{"compound": "HgAl2Te4", "space_group": "I-4", "method": "r2SCAN+rVV10", "conventional cell volume (14 atoms) [Å³]": 449.8}
{"compound": "Sn2WV", "space_group": "Pmma, #51", "method": "DFT-r2SCAN", "conventional cell volume (80 atoms) [Å³]": 1843}